Calculated properties

According to r²SCAN+rVV10, the (10-11) facet of Al3CuNb2 (R-3m) has an E_surf of 2.4 J m-2.

According to r²SCAN+rVV10, the (010) facet of Pb5TlCs6Br18 (P-1) has an E_surf of 0.3 J m-2.

According to r2SCAN, the (100) facet of MgLu2Se4 (Fd-3m) (remark: may be polar) has an E_surf of 0.8 J m-2.

According to r2SCAN, the (001) facet of CuAu-ordered AlCuS2 (a half-occupied layer of Cu termination above S) has an E_surf of 0.5 J m-2.

At the HSEsol level, the (010) surface of Sr2Ni2As2N (C2/m) (9.9 Å film) (remark: doubtful: it includes the strain energy of another functional's geometry) shows an E_surf of 1.0 J m-2.

At the r2SCAN level, the (100) facet of In5ZnO8 (F-43m) shows an E_surf of 0.8 J m-2.

At the r2SCAN level, the (110) facet of brownmillerite In2Sr2O5 shows an E_surf of 1.3 J m-2.

At the r2SCAN level, the (11-20) facet of AlRu11CrGe11 (P3) shows an E_surf of 1.8 J m-2.

According to r2SCAN, the (11-1) facet of Cu3Pd4 (C2/m) has an E_surf of 1.6 J m-2.

According to r²SCAN+rVV10, the (0001) facet of Sn3Te2Se (P-3m1) (a half-occupied layer of Sn termination above Te, Sn and Se) has an E_surf of 0.4 J m-2.

According to PBEsol, the (100) facet of MnY2AsO8 (I-4m2) (film 10.6 angstroms in thickness) has an E_surf of 0.6 J m-2.

According to r2SCAN, the (010) facet of AlCuSeS (Cc) (Cu termination above AlSeS) has an E_surf of 0.5 J m-2.

At the r²SCAN+rVV10 level, the (001) surface of AgTaF6 (P42/mcm) (remark: perhaps lowered by a distortion) shows an E_surf of 0.3 J m-2.

According to MACE-MPA-0 (machine-learned potential), the (100) facet of Zn2BeSSe2 (Imm2) (film 7.6 angstroms in thickness) has an E_surf of 0.3 J m-2.

According to r²SCAN+rVV10, the (010) facet of Al4CuNi2 (Amm2) (film 5.5 angstroms in thickness) (remark: doubtful: it includes the strain energy of another functional's geometry) has an E_surf of 2.0 J m-2.

At the r2SCAN level, the (11-23) surface of Nb2MnFe3 (P63/mmc) shows an E_surf of 2.7 J m-2.

According to r²SCAN+rVV10, the (010) facet of C10H15CaNO9P2 (P-1) (2 H (out of 3 H) termination above O, H, H (out of 3 H), H2O2, H, C2H and C4HO4) has an E_surf of 0.3 J m-2.

At the r2SCAN level, the (001) facet of NiCaSiN (P4/nmm) (CaN termination above Si) shows an E_surf of 0.9 J m-2.

According to PBEsol, the (11-20) facet of Co2Rh3Ru (P3m1) (film 4.0 angstroms in thickness) has an E_surf of 2.9 J m-2.

According to r2SCAN, the (310) facet of Zn2Mo3N (P4132) has an E_surf of 2.3 J m-2.

According to r²SCAN+rVV10, the (100) facet of PbCdRb2 (Cmcm) has an E_surf of 0.3 J m-2.

According to r2SCAN, the (100) facet of LaSiAsPH (Pca21) has an E_surf of 0.8 J m-2.

At the LDA level, the (010) surface of C54 TiGe2 (Fddd) shows an E_surf of 1.6 J m-2.

At the r²SCAN+rVV10 level, the (12-32) surface of Al7Te10 (R32) (remark: perhaps lowered by a distortion) shows an E_surf of 0.5 J m-2.

At the r²SCAN+rVV10 level, the (01-18) facet of Bi8Se3 (R-3m) shows an E_surf of 0.5 J m-2.

At the r²SCAN+rVV10 level, the (010) surface of γ-SeO2 (Pmc21) shows an E_surf of 0.6 J m-2.

At the rigid-ion Morse (force field) level, the (100) facet of K2NiF4-type Ca2SiO4 (I4/mmm) (film 8.9 angstroms in thickness) shows an E_surf of 1.4 J m-2.

At the r2SCAN level, the (100) facet of CuRbCl3 (I4/mcm) (film 7.0 angstroms in thickness) shows an E_surf of 0.2 J m-2.

According to r2SCAN, the (01-11) surface of Y4O5Te (P-3m1) has an E_surf of 0.7 J m-2.

According to r2SCAN, the (10-13) facet of Ti4SiAs3 (P-6m2) has an E_surf of 1.3 J m-2.

According to r2SCAN, the (103) facet of In2MgLi5 (I4/mmm) has an E_surf of 0.7 J m-2.

At the HISS level, the (110) facet of CuAuTiHf (P4mm) (film 9.3 angstroms in thickness) (remark: doubtful: it includes the strain energy of another functional's geometry) shows an E_surf of 1.9 J m-2.